Computed values

Cu₂CdZnO₄ [I4̄2m, No. 121] by DFT-PBEsol (remark: without LO-TO splitting) => highest-frequency Γ mode without LO–TO splitting 554 cm⁻¹
Ru₂CoPt₄Cu [P4/mmm, No. 123] by rVV10 => bulk elastic modulus 217 GPa
ScMgZr [P4/nmm, No. 129] by DFT-r2SCAN => color coordinate L* 82, redness (a*) -1, b* value 7, chroma C* 7
MnPtSbO₆ [C2/c, No. 15] by r2SCAN+U => Curie temperature 81 K, mean-field critical temperature 100 K, ΘCW 100 K, bandwidth of the spin-wave dispersion 23 meV, magnon stiffness constant D 74 meV Å², Aex 1.2 pJ/m
Sr₂Ga₃Si₄ [Cmc2₁, No. 36] by DFT-r2SCAN => crystallographic density Dx 3.93 g cm⁻³, energy above the convex hull of competing phases 104 meV per atom, atomization energy per atom 3.72 eV per atom, density of states at the Fermi energy 0.26 per eV per atom
Sc₂RuAl₃ [P6₃/mmc, No. 194] by DFT-r2SCAN => median-to-maximum ratio of the plasma frequencies along the three principal axes 0.90, solar-weighted absorptance of a planar surface 43 %, T_vis (daylight, 10 nm thick film) 22 %, plasmonic FOM (−Re ε/Im ε) at 633 nm 0.03, spectral reflectance at 633 nm 57 %, difference in reflectivity between polarization directions at a wavelength of 633 nm 5 points
RbPb2Cl5 [P21/c] by DFT-PBE => calculated Eg 3.64 eV [measured: band gap 4.83 eV (monoclinic)]
HoPtSn [P6̄2m, No. 189] by DFT-r2SCAN => minimum Pt–Sn interatomic distance 2.78 Å, minimum Ho–Pt interatomic distance 3.02 Å
Co₃Sn₄ [C2/m, No. 12] by DFT-r2SCAN (remark: In frozen waves, with the same functional and other k-points, the mode nearest to the one at 65 cm⁻¹ lies at 87, so that frequency is doubtful) => percentage lattice strain Δa/a at 1% volume dilatation 0.35, relative change in lattice constant b (%) for a volume expansion of 1% 0.25, percent expansion of the c axis for 1% volume expansion 0.35
C₆H₆BBrO₂ [P1̄, No. 2] by r2SCAN+rVV10 => abs(CQ) for Br 542 MHz, highest nuclear quadrupole resonance frequency of bromine 271 MHz
ZnO, defect pair of an Al-for-Zn substitution and a N-for-O substitution by DFT-HSE06 (remark: shallow levels aren't counted) => highest stable charge state 1 e, most negative stable charge state 0 e
Rh/GaN (0001) interface by DFT-r2SCAN => interfacial energy 0.94 J/m²
orthorhombic CaSnO₃ (001) covered by Au (111), coincidence cell 2 by r2SCAN+rVV10 (remark: this method failed a lab check: work of separation) => interface separation energy 1.05 J/m²
RbPb₂CeBr₈ [P2/m, No. 10] by r2SCAN+U => electron band mass 20.00 m₀
C6H8N2O4 [P21/c] by r2SCAN+rVV10 => energy separation between the two highest valence bands 0.00 eV
KHS₄ [P1̄, No. 2] by r2SCAN+rVV10 => mean atomic volume 25.2 Å³ per atom